First-principles data

Calculations on Li2OsBr6 [P-31m] with r²SCAN+rVV10 shifted to the HSE06 gap yield a refractive index at 589 nm (across c) of 2.15 and a refractive index at 589 nm (along c) of 2.44.
With DFT-r2SCAN, we obtain for Fe2RhPt5 [Pbam] a resistivity times mean free path along worst axis of 10.7 ×10⁻¹⁶ Ω m² and a spin polarisation of current of 34 %.
With r²SCAN+U+rVV10, we obtain for sanguite (KCuCl3) [P21/c] an energy above hull of 23 meV/atom and a density of 2.86 g/cm³. Measurements on it find a density of 2.86 g/cm³ (monoclinic).
Calculations on CeCoSb3 [Pbcm] with DFT-r2SCAN yield an energy of formation of -0.59 eV per atom.
With DFT-r2SCAN, we obtain for BiScRuO6 [P-31c] a states at Fermi level with spin-orbit coupling of 0.12 per eV per atom.
Calculations on Y2PdGe3 [Fmmm] with DFT-r2SCAN yield an interband ε2 (3 eV) of 16 and an interband ε2 (5 eV) of 8.4.
With DFT-r2SCAN, we obtain for Ta4RhIr3 [Pmmm] an interband ε2 (0.5 eV) of 39, an interband ε2 (0.75 eV) of 19, an interband ε2 (1 eV) of 11, an interband ε2 (1.25 eV) of 6.8, an interband ε2 (1.5 eV) of 7.7 and an interband ε2 (2 eV) of 16.
With DFT-r2SCAN, we obtain for Sr4Pt3Ga [Pmm2] a colour CIELAB (L*) of 73, a colour CIELAB (a*) of -3, a colour CIELAB (b*) of 1 and a colour CIELAB (C*) of 3.
With DFT-r2SCAN, we obtain for CaAlGeN3 [Cc] an energy of formation of -1.09 eV per atom.
With DFT-r2SCAN, we obtain for Ca8PdAu2 [C2/m] a field gradient Vzz (Pd) of 5.66 ×10²¹ V/m², a field gradient's asymmetry (Pd) of 0.92, a quadrupole coupling size (Pd) of 90.3 MHz and a highest NQR line (Pd) of 24.2 MHz.
Calculations on Mg2Al2S2Se3 [P-3m1] with r²SCAN+D3(BJ) yield a lowest optical phonon at the zone centre (negative if imaginary) of 39.92 cm⁻¹.
Calculations on Sr6ZrO8 [Fm-3m] with DFT-r2SCAN yield an energy above hull of 19 meV/atom, a cohesive energy of 5.77 eV/atom and a density of 4.74 g/cm³.
With DFT-r2SCAN, we obtain for BaGa4Sb2O12 [I4/m] a theoretical least direct gap of 3.43 eV and a theoretical band gap with spin-orbit coupling of 3.44 eV.
With r²SCAN+rVV10, we obtain for the hexagonal palladium silicide (11-21)/hexagonal tungsten carbide (11-20) interface a work of separation of 3.51 J/m², a shortest distance across of 1.88 Å and a contact potential of 0.239 eV.
Calculations on Sr2IrAu3Ge4 [P-4m2] with DFT-r2SCAN yield a mean Bader charge (Sr) of 1.44 e, a mean Bader charge (Ir) of -0.88 e, a mean Bader charge (Au) of -0.88 e and a mean Bader charge (Ge) of 0.16 e.
Calculations on the Mg_Cu defect in Cu2ZnSnS4 [I-42m] (Δμ at the growth limit of lowest defect ΔHf) with r²SCAN with HSE06 band edges yield a formation energy with Fermi level at valence band top (charge +1) of -0.06 eV and a formation energy with Fermi level at valence band top (charge 0) of 1.08 eV.
With DFT-r2SCAN, we obtain for orthorhombic Tb2TiO5 a bulk modulus of 150 GPa.
With r²SCAN + spin-orbit coupling, we obtain for SrCaAuBi [F-43m] a valence spin splitting of 80 meV, a valence spin splitting coefficient α of 2.4 eV Å, a conduction spin splitting of 120 meV and a conduction spin splitting coefficient α of 2.9 eV Å.
Calculations on CaCuGe [Pnma] with DFT-r2SCAN yield an interband ε2 (3 eV) of 13 and an interband ε2 (5 eV) of 7.1.
With DFT-r2SCAN, we obtain for Hf5NbZn4 [P4/mmm] a permittivity at 633 nm (ε1) of 4.6 and a permittivity at 633 nm (ε2) of 25.
With DFT-r2SCAN, we obtain for Zr19Te20 [Pm] a density of 7.30 g/cm³, an energy above competing phases of 33 meV/atom, a cohesive energy of 4.95 eV/atom and a states at Fermi level of 0.24 per eV per atom.
Calculations on Ag2ZnGa3 [Pmm2] with DFT-r2SCAN yield a nearest neighbours (Zn–Ga) of 2.64 Å, a nearest neighbours (Ga–Ga) of 2.68 Å, a nearest neighbours (Ag–Zn) of 2.77 Å and a nearest neighbours (Ag–Ga) of 2.78 Å.
With DFT-r2SCAN, we obtain for KNaYF5 [C2/c] a hole mass (along b) of 15 m_e and a hole mass (at 4° from the normal to the bc plane) of 21 m_e.
With optB88-vdW, we obtain for the V_Pd^{0} defect in Sc2PtPd [P4/mmm] (supercell of 32 atoms) a density of states within about 0.4 eV of the Fermi level of 0.721 states/eV per atom.